Simulation summary

PBEsol+DMFT run on ZrNbCN in Pmma, -0.5% biaxial strain in the (001) plane finished: electronic heat capacity coefficient γ = 1.864 mJ/(mol K²)
PBEsol+DMFT run on PtCoNi₂Si₂ in P4mm finished: electronic heat capacity coefficient γ = 12.474 mJ/(mol K²)
PBEsol+DMFT run on WNiP in P-62m, -3.6% uniaxial strain along [0001], other dimensions held finished: electronic heat capacity coefficient γ = 5.424 mJ/(mol K²)
PBEsol+DMFT run on marcasite-type NiSe2 in Pnnm, (100) surface, 9.7 Å film finished: electronic heat capacity coefficient γ = 10.587 mJ/(mol K²)
PBEsol+DMFT run on TiSi in P6₃/mmc finished: electronic heat capacity coefficient γ = 3.156 mJ/(mol K²)
PBEsol+DMFT run on NbW₂CrN₂ in P4mm finished: electronic heat capacity coefficient γ = 5.562 mJ/(mol K²)
PBEsol+DMFT run on Ni₅AsTe₂ in I4/mmm, atomically thin sheet, 3L finished: electronic heat capacity coefficient γ = 16.808 mJ/(mol K²)
PBEsol+DMFT run on RuPt₂ in C2/m finished: electronic heat capacity coefficient γ = 11.457 mJ/(mol K²)